According to DFT-r2SCAN, Zn4Be13S16 (space group C2) (temperature: 300) has a direction-averaged phonon thermal conductivity of the isotopically pure crystal at 300 K from the Boltzmann transport equation with r2SCAN of 20.52 W/(m·K), a four-phonon contribution to the total scattering rate of heat-carrying phonons at 300 K (BTE, r2SCAN) of 9.0 % and a phonon mean free path at 50% cumulative lattice thermal conductivity at 300 K (BTE, r2SCAN) of 40.1 nm.